At the DFT-r2SCAN level, the 237Np Mössbauer spectrum of Ca2CoNpO6 (space group P21/c) shows an isomer shift against NpAl2 (Np) of -61 mm/s.

According to DFT-r2SCAN, the 237Np Mössbauer spectrum of Ba2AcNpO6 (space group P21/c) has an isomer shift against NpAl2 (Np) of -38 mm/s.

According to r2SCAN+rVV10, the 237Np Mössbauer spectrum of RbPtNpS3 (space group Cmcm) has an isomer shift against NpAl2 (Np) of 2 mm/s.

At the r2SCAN+rVV10 level, the 237Np Mössbauer spectrum of KPdNpTe3 (space group P21/m) shows an isomer shift against NpAl2 (Np) of 11 mm/s.